First-principles data

Q: What does RPBE give for the (111) surface of Mg4NiRh6Bi6 (Im-3m) (slab: large)?
A: The RPBE-calculated sulfur adsorption energy ΔE_S* is -1.75 eV.